{"compound": "CoTi3V2(PO4)6", "space_group": "P1", "method": "r²SCAN+U", "electron density of states mass [m_e]": 5.5, "effective density of conduction states at 300 K [per cm³]": 3.3e+20, "distance to the next conduction band of its spin [eV]": 0.10, "distance to the conduction bottom of the other spin [eV]": 0.14, "hole density of states mass [m_e]": 21, "effective density of valence states at 300 K [per cm³]": 2.5e+21}
{"compound": "HNaPRb", "space_group": "No. 156", "method": "r²SCAN+rVV10", "electron density of states mass [m_e]": 0.33, "effective density of conduction states at 300 K [per cm³]": 4.8e+18, "distance to the next conduction band [eV]": 1.28, "hole mass [m_e]": 1.8, "hole density of states mass [m_e]": 2.9, "effective density of valence states at 300 K [per cm³]": 1.2e+20}
{"compound": "NaLi2IBr2", "space_group": "Cmc21", "method": "r²SCAN+rVV10", "electron density of states mass [m_e]": 0.37, "effective density of conduction states at 300 K [per cm³]": 5.7e+18, "distance to the next conduction band [eV]": 1.35, "hole mass [m_e]": 3.8, "hole density of states mass [m_e]": 3.2, "effective density of valence states at 300 K [per cm³]": 1.4e+20}
{"compound": "orthorhombic barium plutonate", "method": "r²SCAN", "electron density of states mass [m_e]": 4.0, "effective density of conduction states at 300 K [per cm³]": 2e+20, "distance to the next conduction band of its spin [eV]": 0.00, "distance to the conduction bottom of the other spin [eV]": 1.12, "hole mass [m_e]": 2.4, "hole density of states mass [m_e]": 1.3}
{"compound": "Cl7HS", "space_group": "No. 2", "method": "r²SCAN+rVV10", "electron density of states mass [m_e]": 1.3, "effective density of conduction states at 300 K [per cm³]": 3.8e+19, "distance to the next conduction band [eV]": 0.04, "hole mass [m_e]": 4.9, "hole density of states mass [m_e]": 7.4, "effective density of valence states at 300 K [per cm³]": 5.1e+20}
{"compound": "cesium hexafluorobromate (CsBrF6)", "space_group": "No. 148", "method": "r²SCAN", "electron density of states mass [m_e]": 14, "effective density of conduction states at 300 K [per cm³]": 1.2e+21, "distance to the next conduction band [eV]": 0.00, "hole mass [m_e]": 14, "hole density of states mass [m_e]": 19, "effective density of valence states at 300 K [per cm³]": 2.1e+21}
{"compound": "Cl5Cs2IPb2", "space_group": "No. 38", "method": "r²SCAN+rVV10", "electron density of states mass [m_e]": 0.73, "effective density of conduction states at 300 K [per cm³]": 1.6e+19, "distance to the next conduction band [eV]": 0.01, "hole mass [m_e]": 0.27, "hole density of states mass [m_e]": 0.27, "effective density of valence states at 300 K [per cm³]": 3.5e+18}
{"compound": "AtHRa", "space_group": "No. 129", "method": "r²SCAN+rVV10", "electron density of states mass [m_e]": 0.48, "effective density of conduction states at 300 K [per cm³]": 8.3e+18, "distance to the next conduction band [eV]": 0.33, "hole mass [m_e]": 0.70, "hole density of states mass [m_e]": 0.70, "effective density of valence states at 300 K [per cm³]": 1.5e+19}